First-principles data

| Compound | Symmetry | Method | Result |
|---|---|---|---|
| GaAl5Sb6 | Pm | PBEsol | conventional cell volume 350.7 Å³; number of atoms in the cell 12 |
| ScIn2CrO6 | R3 | r²SCAN+U | volume of the unit cell (hexagonal axes) 348.9 Å³; number of formula units Z 3 |
| AgIn2Ni3 | P6/mmm | MACE-MPA-0 (machine-learned potential) | cell volume 104.0 Å³; number of atoms in the cell 6 |
| LaYIn | P63/mmc | r2SCAN | unit cell volume 184.1 Å³; number of formula units Z 2; volume per atom 30.68 Å³ |
| Ga2AuAgLa | P4/nmm | HSEsol | unit cell volume (10 atoms) 205.0 Å³; volume per atom 20.50 Å³ |
| Ru7Ag | P4/mmm | PBEsol | conventional cell volume (8 atoms) 110.4 Å³ |
| Ti2Al2RbCsO8 | P-4 | r2SCAN | volume of the unit cell 269.4 Å³; number of formula units Z 1; volume per atom 19.24 Å³ |
| RbZn4P2As | P4/mmm | PBEsol | unit cell volume 165.2 Å³; number of atoms in the cell 8 |
| AlNO4 | P3221 | PBE | unit cell volume (18 atoms) 184.7 Å³; volume per atom 10.26 Å³ |
| orthorhombic PtSi | - | MACE-MPA-0 (a learned potential that was trained on PBE), at its own relaxed structure and not DFT's | cell volume V (Z = 4) 121.4 Å³; volume per atom 15.18 Å³ |
| PtMo | P-3m1 | r2SCAN | volume of the unit cell (8 atoms) 125.0 Å³ |
| Mg5SeS2Te2 | Imm2 | r2SCAN | cell volume 547.9 Å³; number of formula units Z 2 |
| CaLaMgTaO6 | Pc | HSE06 | unit-cell volume (Z = 2) 246.4 Å³ |
| TiV3NiZn | I4/mmm | BEEF-vdW | unit-cell volume 328.6 Å³; number of atoms in the cell 24 |
| Bi4Pb2CdBe | I-4 | r2SCAN | unit cell volume (Z = 2) 573.0 Å³ |
| Al3Ga2Sc3P8 | Cmm2 | r2SCAN | cell volume V (32 atoms) 719.3 Å³ |
| BeSO4 | I-4 | r²SCAN0 | volume of the unit cell (Z = 2) 138.8 Å³ |
| Sn3GeO8 | Pmmm | MACE-MPA-0 (machine-learned potential) | unit-cell volume 142.5 Å³; number of formula units Z 1 |
| NbTaSi2 | R-3m | SevenNet-0 (machine-learned potential) | volume of the conventional unit cell (hexagonal axes) 200.5 Å³; number of atoms in the cell 12 |
| sodium beta-alumina (Al11NaO17) | - | rVV10 | cell volume 634.5 Å³; number of formula units Z 2 |
| LiCsO8BrCl | R3m | LDA | volume of the conventional unit cell (hexagonal axes) 510.3 Å³; number of atoms in the cell 36; volume per atom 14.17 Å³ |
| MoWO6 | P4mm | vdW-DF2 | conventional cell volume 120.7 Å³; number of formula units Z 1 |
| Mg2SSe | P3m1 | PET-MAD-S 1.6 (machine-learned potential) | unit-cell volume 195.9 Å³; number of formula units Z 2 |
| TaTi3 | Pmmn | r2SCAN | unit-cell volume (Z = 2) 139.5 Å³ |